First-principles data

r2SCAN+rVV10 gives C12H16MoO6S4 (space group P-1) a principal component of the electric field gradient at the molybdenum site of 16.8 ×10²¹ V/m², a (Vxx − Vyy)/Vzz at the Mo site of 0.64, a Mo quadrupolar coupling constant CQ (absolute value) of 8.95 MHz and a highest zero-field quadrupole resonance frequency of the Mo nuclei of 2.51 MHz. r2SCAN+rVV10 gives Ba3AgPuS6 (space group R-3c, No. 167) a principal component of the electric field gradient at the silver site of -2.07 ×10²¹ V/m², a (Vxx − Vyy)/Vzz at the Ag site of 0.00, a principal component of the electric field gradient at the barium site of -5.56 ×10²¹ V/m², a (Vxx − Vyy)/Vzz at the Ba site of 0.98, a Ba quadrupolar coupling constant CQ (absolute value) of 31.7 MHz and a highest zero-field quadrupole resonance frequency of the Ba nuclei of 18.2 MHz. r2SCAN predicts that NiRhGa2 (space group P4/mmm, No. 123) has a principal component of the electric field gradient at the gallium site of -0.36 ×10²¹ V/m², a (Vxx − Vyy)/Vzz at the Ga site of 0.00, a Ga quadrupolar coupling constant CQ (absolute value) of 1.48 MHz and a highest zero-field quadrupole resonance frequency of the Ga nuclei of 0.739 MHz. r2SCAN predicts that TiAt2O7 (space group Cmcm, No. 63) has a principal component of the electric field gradient at the titanium site of -5.73 ×10²¹ V/m², a (Vxx − Vyy)/Vzz at the Ti site of 0.07, a Ti quadrupolar coupling constant CQ (absolute value) of 34.2 MHz, a highest zero-field quadrupole resonance frequency of the Ti nuclei of 7.33 MHz, a principal component of the electric field gradient at the astatine site of -66.3 ×10²¹ V/m² and a (Vxx − Vyy)/Vzz at the At site of 0.67. r2SCAN predicts that V2Rh2Pd (space group P4/mbm, No. 127) has a principal component of the electric field gradient at the palladium site of -1.52 ×10²¹ V/m², a (Vxx − Vyy)/Vzz at the Pd site of 0.16, a Pd quadrupolar coupling constant CQ (absolute value) of 24.2 MHz and a highest zero-field quadrupole resonance frequency of the Pd nuclei of 7.23 MHz. r2SCAN gives BaAgScS3 (space group Cmcm, No. 63) a principal component of the electric field gradient at the scandium site of 1.62 ×10²¹ V/m², a (Vxx − Vyy)/Vzz at the Sc site of 0.14, a Sc quadrupolar coupling constant CQ (absolute value) of 8.63 MHz and a highest zero-field quadrupole resonance frequency of the Sc nuclei of 1.85 MHz. r2SCAN predicts that ScAuAl2 (space group P4/mmm, No. 123) has a principal component of the electric field gradient at the scandium site of 0.38 ×10²¹ V/m², a (Vxx − Vyy)/Vzz at the Sc site of 0.00, a Sc quadrupolar coupling constant CQ (absolute value) of 2.04 MHz, a highest zero-field quadrupole resonance frequency of the Sc nuclei of 0.437 MHz, a principal component of the electric field gradient at the aluminum site of 1.86 ×10²¹ V/m² and a (Vxx − Vyy)/Vzz at the Al site of 0.89. r2SCAN predicts that CrV3Se6 (space group P-1) has a principal component of the electric field gradient at the chromium site of -1.31 ×10²¹ V/m², a (Vxx − Vyy)/Vzz at the Cr site of 0.60, a Cr quadrupolar coupling constant CQ (absolute value) of 4.76 MHz and a highest zero-field quadrupole resonance frequency of the Cr nuclei of 2.52 MHz. r2SCAN gives CrThS3 (space group Pnma, No. 62) a principal component of the electric field gradient at the chromium site of -1.63 ×10²¹ V/m², a (Vxx − Vyy)/Vzz at the Cr site of 0.51, a Cr quadrupolar coupling constant CQ (absolute value) of 5.93 MHz, a highest zero-field quadrupole resonance frequency of the Cr nuclei of 3.09 MHz, a principal component of the electric field gradient at the thorium site of -22.0 ×10²¹ V/m² and a (Vxx − Vyy)/Vzz at the Th site of 0.52. r2SCAN+rVV10 gives SrLaO2At (space group P2_1/m, No. 11) a principal component of the electric field gradient at the strontium site of 8.33 ×10²¹ V/m², a (Vxx − Vyy)/Vzz at the Sr site of 0.43, a Sr quadrupolar coupling constant CQ (absolute value) of 61.4 MHz, a highest zero-field quadrupole resonance frequency of the Sr nuclei of 10.1 MHz, a principal component of the electric field gradient at the lanthanum site of 15.2 ×10²¹ V/m² and a (Vxx − Vyy)/Vzz at the La site of 0.10. r2SCAN+rVV10 gives Cs3Sr2Br7 (space group I4/mmm, No. 139) a principal component of the electric field gradient at the strontium site of -0.93 ×10²¹ V/m², a (Vxx − Vyy)/Vzz at the Sr site of 0.00, a Sr quadrupolar coupling constant CQ (absolute value) of 6.89 MHz and a highest zero-field quadrupole resonance frequency of the Sr nuclei of 1.15 MHz. r2SCAN+rVV10 predicts that RbGaAl2Cl8 (space group R-3, No. 148) has a principal component of the electric field gradient at the rubidium site of -1.95 ×10²¹ V/m², a (Vxx − Vyy)/Vzz at the Rb site of 0.00, a Rb quadrupolar coupling constant CQ (absolute value) of 6.30 MHz, a highest zero-field quadrupole resonance frequency of the Rb nuclei of 3.15 MHz, a principal component of the electric field gradient at the gallium site of -0.034 ×10²¹ V/m² and a (Vxx − Vyy)/Vzz at the Ga site of 0.00. r2SCAN predicts that ScMg2Zn3 (space group P-3m1) has a principal component of the electric field gradient at the scandium site of -0.41 ×10²¹ V/m², a (Vxx − Vyy)/Vzz at the Sc site of 0.00, a Sc quadrupolar coupling constant CQ (absolute value) of 2.17 MHz and a highest zero-field quadrupole resonance frequency of the Sc nuclei of 0.465 MHz. r2SCAN+U gives Mg3FeO4 (space group P2_1/m, No. 11) a principal component of the electric field gradient at the iron site of 14.4 ×10²¹ V/m² and a (Vxx − Vyy)/Vzz at the Fe site of 0.05. r2SCAN predicts that Hf2ZrNiRh2Al3 (space group Amm2, No. 38) has a principal component of the electric field gradient at the rhodium site of 17.0 ×10²¹ V/m² and a (Vxx − Vyy)/Vzz at the Rh site of 0.03. r2SCAN predicts that Y3Cu2Si3 (space group Cmcm, No. 63) has a principal component of the electric field gradient at the copper site of 4.65 ×10²¹ V/m², a (Vxx − Vyy)/Vzz at the Cu site of 0.26, a Cu quadrupolar coupling constant CQ (absolute value) of 24.7 MHz and a highest zero-field quadrupole resonance frequency of the Cu nuclei of 12.5 MHz.